First-principles data

Calculations on Tl9SmTe6 in I4/m with r2SCAN+rVV10 yield an electron effective mass in the ab plane of 0.28 m0 and an electron effective mass along c of 0.15 m0. With GLLB-SC, we obtain for NaBiF6 (sodium hexafluorobismuthate) in R-3, No. 148 (remark: doubtful) a mh* (harmonic average over directions) of 3.318 m0. Calculations on Li4ZnAl3 in P-4m2, No. 115 with r²SCAN yield an occupation n_3d per Zn atom of 10, an occupied Zn 3d band center relative to the Fermi level of -7.51 eV, an occupation n_3p per Al atom of 2.9 and an occupied Al 3p band center relative to the Fermi level of -2.58 eV. With HSE06, we obtain for Mo2FePt9 in P4/mmm, No. 123 a formation enthalpy of -0.31 eV atom⁻¹. Calculations on Hf2MoZn in P4/mmm, No. 123 with r²SCAN (remark: metallic, and in good metals electrons carry most of the heat) yield a bulk modulus divided by modulus of rigidity of 2.53, a speed of sound (longitudinal) of 4.11 km s⁻¹, a transverse speed of sound of 2.09 km s⁻¹, a mean acoustic wave velocity of 2.35 km s⁻¹, a Debye temp. of 266 K and a κph,min of 0.67 W/(m·K). With r²SCAN, we obtain for the (100) facet of ScCrO4 in I4_1/amd, No. 141 (top layer O, then ScCrO2) a change in distance of the outermost O atoms from the slab midplane on relaxation of 0.00 Å. Calculations on monolayer BiOI on Au(111) with r2SCAN+rVV10 with HSE06 band edges (remark: this method failed a lab check: a barrier's change between two contacts, against spectra) yield a p-type barrier height of 2.29 eV. With r²SCAN, we obtain for ZrNb2W in P4/mmm, No. 123 a Zr 4d projected DOS at the Fermi level (states/eV per Zr atom) of 1.16, a Nb 4d projected DOS at the Fermi level (states/eV per Nb atom) of 1.30 and a W 5d projected DOS at the Fermi level (states/eV per W atom) of 0.90. With r2SCAN+rVV10, we obtain for the (100) facet of C2H20CuLi2N6O22P6 in P-1, No. 2 (top layer H2O, then O) a mean in-plane tensile surface stress of 0.0 N/m. Calculations on C6H18B10O2 in P-1, No. 2 with r2SCAN+rVV10 yield a C24 of -2.3 GPa, a C25 of -0.4 GPa, a C26 of -2.5 GPa, a C34 of -1.1 GPa, a C35 of -0.8 GPa and a C36 of 1.0 GPa. With BEEF-vdW, we obtain for Zr2MoSi2 in P4/mbm, No. 127 a density of states within about 0.2 eV of the Fermi energy of 0.373 states/eV per atom. With r2SCAN+rVV10, we obtain for a vertical PtSeTe/HfSSe heterostructure of monolayers (remark: unreliable, as it has next to no gap) an interlayer binding energy per unit area of 14.56 meV Å⁻², an interlayer spacing of 3.618 Å and an interfacial dipole of -0.159 eV. With r²SCAN, we obtain for RbCd(SO4)2 in P-3 a mean net atomic charge of Rb from Bader analysis of 0.92 e, a mean net atomic charge of Cd from Bader analysis of 1.53 e, a mean net atomic charge of S from Bader analysis of 4.08 e and a mean net atomic charge of O from Bader analysis of -1.33 e. With PBEsol+U, we obtain for Sr2LaRhO6 in P2_1/c, No. 14 a highest longitudinal-optic (LO) polar mode frequency of 614 cm-1. With r²SCAN, we obtain for Nb2MoIr in P4/mmm, No. 123 an ε2 at 3 eV excluding the intraband (Drude) term of 22 and an ε2 at 5 eV excluding the intraband (Drude) term of 16. With r²SCAN, we obtain for CaLa2Sn9 in P4/mmm an unscreened free-carrier plasma energy ħω_p of 6.19 eV, a lowest plasmon excitation energy of 13.39 eV, a −ε′/ε″ (633 nm) of 1.1, a percentage of solar radiation absorbed by an opaque slab of 23 %, a visible light transmission (VLT) through a 10 nm film of 20 % and a width of the hyperbolic frequency range of 0.00 eV. With r2SCAN+rVV10, we obtain for Sn2Te2Se in R-3m a shortest Sn–Te distance of 2.93 Å and a shortest Sn–Se distance of 2.98 Å. Calculations on CsBeI3 in C2/m, No. 12 with r2SCAN+rVV10 yield a me* of 1.20 m0. Calculations on the (20-1) facet of Hf2TiS6 in C2/m, No. 12 (top layer 3 S, then Hf2Ti) with r2SCAN+rVV10 yield an E_cleav of 20.4 meV Å⁻² and a mean in-plane tensile surface stress of 0.0 N/m. With r²SCAN, we obtain for Pd2Au in C2/c, No. 15 a dimensionless electron–phonon coupling λel-ph of 0.403 and an electron mean free path at 300 K of 9.444 nm. With r²SCAN, we obtain for SrPtSn2Ge in I4mm, No. 107 (with the lattice vectors of SrNiSn2Ge) an average nearest-neighbor distance of 2.684 Å and a Pt-site bond length averaged over the 5 nearest neighbours of 2.585 Å. Calculations on Sr8In2Ge in C2/m with r²SCAN yield a C46 of 1.9 GPa. Calculations on Cu2GaMnSe4 in C2, No. 5 with HSE06 yield a computed Eg of 0.00 eV. Calculations on Mg5AgZn4 in P4/mmm with r²SCAN yield a reflectivity for light of wavelength 450 nm of 84 %, a reflectivity for light of wavelength 550 nm of 81 %, a reflectivity for light of wavelength 633 nm of 89 % and a reflectivity for light of wavelength 650 nm of 89 %.